Calculated properties

Formula; Space group; Method; Result
CaCuP2O7; P21/c, #14; r2SCAN+rVV10; "cell volume V 508.6 Å³; number of formula units Z 4; volume per atom 11.56 Å³"
ferroelectric LiTaO3; R3c; PBE; "unit cell volume (hexagonal axes) 324.7 Å³; number of atoms in the cell 30"
AlGa2N2As; I-4m2, #119; PBE+D3(BJ); "volume of the conventional unit cell 171.8 Å³; number of formula units Z 2"
InGaSb2Se2; Pm, #6; SCAN+rVV10; "unit-cell volume 187.6 Å³; number of formula units Z 1"
Mg2Mo3O8; P63mc, #186; r2SCAN; conventional cell volume (Z = 2) 284.4 Å³
Y2RuZn3; Cmcm, #63; r2SCAN; unit cell volume (24 atoms) 435.1 Å³
Pb2TeS; R-3m, #166; r2SCAN+rVV10; "unit cell volume (hexagonal axes) 359.5 Å³; number of formula units Z 3; volume per atom 29.96 Å³"
CuIn5Te8; P-42m; r2SCAN+rVV10; "unit cell volume (14 atoms) 477.8 Å³; volume per atom 34.13 Å³"
LiNbS3; R3c, #161; PBE; volume of the unit cell (hexagonal axes, 30 atoms) 588.4 Å³
PtPdGeSi; Cm; PBEsol; "unit cell volume 491.3 Å³; number of formula units Z 8"
Ta2WMo3; Amm2, #38; PBE; "volume of the unit cell 198.7 Å³; number of formula units Z 2; volume per atom 16.55 Å³"
Cd3O2S; Cc, #9; r2SCAN; "cell volume V (Z = 4) 451.0 Å³; volume per atom 18.79 Å³"